Calculated properties

| Compound | Space group | Case | Theory | DD-RSH-CAM energy separation between the deepest anion vacancy level and the nearer band edge [eV] |
|---|---|---|---|---|
| In2AlN3 | Cmc21 | N vacancy | the study of a defect in DD-RSH-CAM (with r2SCAN+rVV10's lattice and size correction) | 0.72 |